At the r²SCAN+rVV10 level, Ag₂GeTe₃ (space group Cmc2₁) shows a ⟨V_Bader⟩(Ag) of 25.0 Å^3, a ⟨V_Bader⟩(Ge) of 21.1 Å^3 and a ⟨V_Bader⟩(Te) of 37.8 Å^3.
According to r²SCAN, Sc₂ZnGa₃ intermetallic (space group Fmmm) has a ⟨V_Bader⟩(Sc) of 12.0 Å^3, a ⟨V_Bader⟩(Zn) of 18.1 Å^3 and a ⟨V_Bader⟩(Ga) of 20.7 Å^3.
According to r²SCAN, Hf₄MnIr₂ intermetallic (space group R-3m) has a ⟨V_Bader⟩(Hf) of 14.3 Å^3, a ⟨V_Bader⟩(Mn) of 15.3 Å^3 and a ⟨V_Bader⟩(Ir) of 29.1 Å^3.
According to r²SCAN+rVV10, NaHgAuS2 (space group Pccm) has a ⟨V_Bader⟩(Na) of 9.3 Å^3, a ⟨V_Bader⟩(Hg) of 24.0 Å^3, a ⟨V_Bader⟩(Au) of 28.8 Å^3 and a ⟨V_Bader⟩(S) of 27.2 Å^3.
According to r²SCAN+rVV10, CaGe3Br8 (space group R-3m) has a ⟨V_Bader⟩(Ca) of 13.4 Å^3, a ⟨V_Bader⟩(Ge) of 17.7 Å^3 and a ⟨V_Bader⟩(Br) of 36.5 Å^3.
At the r²SCAN level, Ag2CuTeS4 (space group I-4) shows a ⟨V_Bader⟩(Ag) of 21.9 Å^3, a ⟨V_Bader⟩(Cu) of 13.6 Å^3, a ⟨V_Bader⟩(Te) of 24.9 Å^3 and a ⟨V_Bader⟩(S) of 25.3 Å^3.
At the r²SCAN level, Zr₄N (zirconium nitride) (space group Pm-3m) shows a ⟨V_Bader⟩(Zr) of 20.6 Å^3 and a ⟨V_Bader⟩(N) of 12.6 Å^3.
According to r²SCAN, YV₆Sn₆ intermetallic (space group P6/mmm) has a ⟨V_Bader⟩(Y) of 15.4 Å^3, a ⟨V_Bader⟩(V) of 13.1 Å^3 and a ⟨V_Bader⟩(Sn) of 24.3 Å^3.